DFT results

According to r²SCAN, MgPd₂Zn₂Ga₂ (R3̄m) has an E_hull of 39 meV atom⁻¹, an atomisation energy per atom of 3.09 eV atom⁻¹, a Fermi-level density of states of 0.22 per eV per atom, a bare linear specific-heat coefficient γb of 3.64 mJ/(mol K²) and a mass per unit volume of 7.68 g/cc.